- pyrochlore Hf₂La₂O₇, Mg dopant on a La site (Mg(La)): r²SCAN with HSE06 band edges unpaired electrons (charge +1) 0.00, unpaired electrons (charge 0) 1, unpaired electrons (charge -1) 0.00
- C₁₆H₁₆O₅S (P1̄), Cl dopant on an O site (Cl(O)), lattice site 2i, frac. coords [0.1, 0.23, 0.45]: r²SCAN+rVV10 with HSE06 band edges (remark: further charges may be stable) unpaired electrons (charge +1) 0.00, unpaired electrons (charge 0) 1
- Cs2Te3 (Cmc21), I on Te's site, site 8b at 0.25 0.33 0.85: r²SCAN+rVV10 with HSE06 band edges (remark: further charges may be stable) unpaired electrons (charge +1) 0.00, unpaired electrons (charge 0) 1
- AlIn₇As₈ (F4̄3m), In vacancy (V(In)), 4a site at (0, 0, 0): r²SCAN+rVV10 with HSE06 band edges (remark: further charges may be stable) unpaired electrons (charge +1) 0.00, unpaired electrons (charge -2) 1, unpaired electrons (charge -3) 0.00
- VMg₂N₃ (Cmc2₁), Ni dopant on a Mg site (Ni(Mg)): r²SCAN with HSE06 band edges (remark: further charges may be stable) unpaired electrons (charge +2) 2, unpaired electrons (charge +1) 3, unpaired electrons (charge 0) 2, unpaired electrons (charge -1) 1
- Bi₂Mg₂Sr (P3̄m1), Bi vacancy (V(Bi)): r²SCAN+rVV10 with HSE06 band edges unpaired electrons (charge +1) 0.00, unpaired electrons (charge 0) 1
- CdRbCl₃ (Pnma), Y dopant on a Cd site (Y(Cd)): r²SCAN+rVV10 with HSE06 band edges unpaired electrons (charge +1) 0.00, unpaired electrons (charge 0) 1, unpaired electrons (charge -1) 0.00
- PKU-5 (Al4B6O15), N on O's site, site 9b at 0.15 0.12 0.86: r²SCAN with HSE06 band edges (remark: further charges may be stable) unpaired electrons (charge 0) 1, unpaired electrons (charge -1) 0.00